Simulation summary

Compound & Symmetry & System & Theory & Median photon energy of the optical transitions [eV] \\
\hline
F$_2$O$_2$Te & P4/mmm & - & rMGGAC & 11.80 \\
chalcopyrite As$_2$CdSi & - & - & rMS-RPBEl & 3.570 \\
In$_5$P$_3$S$_3$ & Pmm2 & - & HSE06 & 5.654 \\
tetragonal CaO$_4$W & - & - & r2SCAN & 8.809 \\
As$_2$BaO$_8$Ti & C2/m & - & LDA & 7.779 \\
S$_2$Sn & P$\bar{6}$m2 & - & r2SCAN+D3(BJ) & 5.223 \\
CaO$_6$Pb$_2$Ti & F$\bar{4}$3m & cell parameters taken from CaZrPb$_2$O$_6$ & r2SCAN & 5.353 \\
Sb2O3 & C2/m & - & r2SCANh & 6.127 \\